{"formula": "SiN0.538 glass (mass density 2.564 g cm⁻³)", "xc": "r2SCAN with HSE06's shift", "remark": "a learned potential made the glass; this method failed a lab check: refractive index", "real part of the refractive index at 633 nm": 3.178}